Calculated properties

With r2SCAN meta-GGA, we obtain for BaRhP (space group Cmce) a C<sub>abs</sub>/V of a small sphere in water (400–700 nm) of 20 μm²/μm³ and a C<sub>abs</sub>/V of a small sphere in water (700–1350 nm) of 4.6 μm²/μm³.
Calculations on orthorhombic Zn<sub>5</sub>AuLa<sub>2</sub> (space group Cmcm, No. 63) with r2SCAN meta-GGA yield a C<sub>abs</sub>/V of a small sphere in water (400–700 nm) of 20 μm²/μm³ and a C<sub>abs</sub>/V of a small sphere in water (700–1350 nm) of 4.3 μm²/μm³.
Calculations on monoclinic Hf<sub>8</sub>ON<sub>2</sub> (space group C2/m, No. 12) with r2SCAN meta-GGA yield a C<sub>abs</sub>/V of a small sphere in water (400–700 nm) of 16 μm²/μm³ and a C<sub>abs</sub>/V of a small sphere in water (700–1350 nm) of 6.1 μm²/μm³.
Calculations on Sr2Sn3 (space group P4/mbm) with r2SCAN meta-GGA yield a C<sub>abs</sub>/V of a small sphere in water (400–700 nm) of 17 μm²/μm³ and a C<sub>abs</sub>/V of a small sphere in water (700–1350 nm) of 7.1 μm²/μm³.
Calculations on tetragonal AlZn<sub>2</sub>Ti<sub>9</sub> (space group P4/mmm, No. 123) with r2SCAN meta-GGA yield a C<sub>abs</sub>/V of a small sphere in water (400–700 nm) of 15 μm²/μm³ and a C<sub>abs</sub>/V of a small sphere in water (700–1350 nm) of 4.6 μm²/μm³.
Calculations on Ti2NiPd6 (space group Fmmm) with r2SCAN meta-GGA yield a C<sub>abs</sub>/V of a small sphere in water (400–700 nm) of 9.4 μm²/μm³ and a C<sub>abs</sub>/V of a small sphere in water (700–1350 nm) of 3.4 μm²/μm³.
With r2SCAN meta-GGA, we obtain for monoclinic Os<sub>2</sub>Lu<sub>2</sub>Si<sub>2</sub>C (space group C2/m, No. 12) a C<sub>abs</sub>/V of a small sphere in water (400–700 nm) of 11 μm²/μm³ and a C<sub>abs</sub>/V of a small sphere in water (700–1350 nm) of 4.0 μm²/μm³.
Calculations on tetragonal InPd<sub>7</sub>S<sub>2</sub> (space group I4/mmm, No. 139) with r2SCAN meta-GGA yield a C<sub>abs</sub>/V of a small sphere in water (400–700 nm) of 20 μm²/μm³ and a C<sub>abs</sub>/V of a small sphere in water (700–1350 nm) of 4.5 μm²/μm³.
Calculations on Rh4IrPt7 (space group P-3m1) with r2SCAN meta-GGA yield a C<sub>abs</sub>/V of a small sphere in water (400–700 nm) of 8.1 μm²/μm³ and a C<sub>abs</sub>/V of a small sphere in water (700–1350 nm) of 1.5 μm²/μm³.
With r2SCAN meta-GGA, we obtain for tetragonal Zn<sub>12</sub>Sr (space group I4/mmm, No. 139) a C<sub>abs</sub>/V of a small sphere in water (400–700 nm) of 7.8 μm²/μm³ and a C<sub>abs</sub>/V of a small sphere in water (700–1350 nm) of 2.7 μm²/μm³.
Calculations on cubic CuRuYLa (space group F-43m, No. 216) with r2SCAN meta-GGA yield a C<sub>abs</sub>/V of a small sphere in water (400–700 nm) of 16 μm²/μm³ and a C<sub>abs</sub>/V of a small sphere in water (700–1350 nm) of 5.8 μm²/μm³.
Calculations on rhombohedral NbTi<sub>3</sub>C<sub>2</sub> (space group R-3m, No. 166) with r2SCAN meta-GGA yield a C<sub>abs</sub>/V of a small sphere in water (400–700 nm) of 17 μm²/μm³ and a C<sub>abs</sub>/V of a small sphere in water (700–1350 nm) of 5.6 μm²/μm³.
Calculations on La2RuPt3Al4 (space group P-4m2) with r2SCAN meta-GGA yield a C<sub>abs</sub>/V of a small sphere in water (400–700 nm) of 20 μm²/μm³ and a C<sub>abs</sub>/V of a small sphere in water (700–1350 nm) of 5.4 μm²/μm³.
With r2SCAN meta-GGA, we obtain for tetragonal PdCaN (space group P4<sub>2</sub>/mmc, No. 131) a C<sub>abs</sub>/V of a small sphere in water (400–700 nm) of 27 μm²/μm³ and a C<sub>abs</sub>/V of a small sphere in water (700–1350 nm) of 9.8 μm²/μm³.
With r2SCAN meta-GGA, we obtain for TaRh4Zn3 (space group P4/mmm) a C<sub>abs</sub>/V of a small sphere in water (400–700 nm) of 9.9 μm²/μm³ and a C<sub>abs</sub>/V of a small sphere in water (700–1350 nm) of 4.5 μm²/μm³.
With r2SCAN meta-GGA, we obtain for tetragonal Pt<sub>2</sub>HfSr (space group P4/mmm, No. 123) a C<sub>abs</sub>/V of a small sphere in water (400–700 nm) of 24 μm²/μm³ and a C<sub>abs</sub>/V of a small sphere in water (700–1350 nm) of 6.1 μm²/μm³.
With r2SCAN meta-GGA, we obtain for BaPtCuZn (space group R3m) a C<sub>abs</sub>/V of a small sphere in water (400–700 nm) of 22 μm²/μm³ and a C<sub>abs</sub>/V of a small sphere in water (700–1350 nm) of 7.7 μm²/μm³.
With r2SCAN meta-GGA, we obtain for La2ScPt4Ge3 (space group P-4m2) a C<sub>abs</sub>/V of a small sphere in water (400–700 nm) of 16 μm²/μm³ and a C<sub>abs</sub>/V of a small sphere in water (700–1350 nm) of 8.8 μm²/μm³.
Calculations on monoclinic ZrHf<sub>5</sub>N<sub>5</sub> (space group C2/m, No. 12) with r2SCAN meta-GGA yield a C<sub>abs</sub>/V of a small sphere in water (400–700 nm) of 22 μm²/μm³ and a C<sub>abs</sub>/V of a small sphere in water (700–1350 nm) of 4.6 μm²/μm³.
With r2SCAN meta-GGA, we obtain for Sr5Au2In (space group I4/mcm) a C<sub>abs</sub>/V of a small sphere in water (400–700 nm) of 52 μm²/μm³ and a C<sub>abs</sub>/V of a small sphere in water (700–1350 nm) of 7.3 μm²/μm³.
With r2SCAN meta-GGA, we obtain for cubic Zr<sub>7</sub>Y (space group Fm-3m, No. 225) a C<sub>abs</sub>/V of a small sphere in water (400–700 nm) of 16 μm²/μm³ and a C<sub>abs</sub>/V of a small sphere in water (700–1350 nm) of 4.8 μm²/μm³.
Calculations on LaScSb2 (space group R-3m) with r²SCAN+rVV10 yield a C<sub>abs</sub>/V of a small sphere in water (400–700 nm) of 12 μm²/μm³ and a C<sub>abs</sub>/V of a small sphere in water (700–1350 nm) of 4.8 μm²/μm³.
Calculations on tetragonal GaAg<sub>2</sub>Mg (space group P4/mmm, No. 123) with r2SCAN meta-GGA yield a C<sub>abs</sub>/V of a small sphere in water (400–700 nm) of 12 μm²/μm³ and a C<sub>abs</sub>/V of a small sphere in water (700–1350 nm) of 2.9 μm²/μm³.
With r2SCAN meta-GGA, we obtain for tetragonal PdMgSc (space group I4mm, No. 107) a C<sub>abs</sub>/V of a small sphere in water (400–700 nm) of 23 μm²/μm³ and a C<sub>abs</sub>/V of a small sphere in water (700–1350 nm) of 5.9 μm²/μm³.
Calculations on orthorhombic Th<sub>5</sub>GeSe<sub>4</sub> (space group Immm, No. 71) with r²SCAN+rVV10 yield a C<sub>abs</sub>/V of a small sphere in water (400–700 nm) of 29 μm²/μm³ and a C<sub>abs</sub>/V of a small sphere in water (700–1350 nm) of 6.9 μm²/μm³.
With r2SCAN meta-GGA, we obtain for monoclinic Al<sub>2</sub>CuNi<sub>2</sub> (space group C2/c, No. 15) a C<sub>abs</sub>/V of a small sphere in water (400–700 nm) of 19 μm²/μm³ and a C<sub>abs</sub>/V of a small sphere in water (700–1350 nm) of 4.6 μm²/μm³.
With r2SCAN meta-GGA, we obtain for Sc3TaNb2C6 (space group C2/m) a C<sub>abs</sub>/V of a small sphere in water (400–700 nm) of 17 μm²/μm³ and a C<sub>abs</sub>/V of a small sphere in water (700–1350 nm) of 6.2 μm²/μm³.
With r2SCAN meta-GGA, we obtain for V4Fe (space group C2/m) a C<sub>abs</sub>/V of a small sphere in water (400–700 nm) of 10 μm²/μm³ and a C<sub>abs</sub>/V of a small sphere in water (700–1350 nm) of 3.6 μm²/μm³.
With r2SCAN meta-GGA, we obtain for orthorhombic PdIrHf<sub>2</sub> (space group Cmcm, No. 63) a C<sub>abs</sub>/V of a small sphere in water (400–700 nm) of 16 μm²/μm³ and a C<sub>abs</sub>/V of a small sphere in water (700–1350 nm) of 5.3 μm²/μm³.
Calculations on tetragonal Ga<sub>3</sub>MgCa (space group I-4m2, No. 119) with r2SCAN meta-GGA yield a C<sub>abs</sub>/V of a small sphere in water (400–700 nm) of 11 μm²/μm³ and a C<sub>abs</sub>/V of a small sphere in water (700–1350 nm) of 5.6 μm²/μm³.
Calculations on tetragonal MoTa<sub>4</sub> (space group I4/m, No. 87) with r2SCAN meta-GGA yield a C<sub>abs</sub>/V of a small sphere in water (400–700 nm) of 13 μm²/μm³ and a C<sub>abs</sub>/V of a small sphere in water (700–1350 nm) of 5.1 μm²/μm³.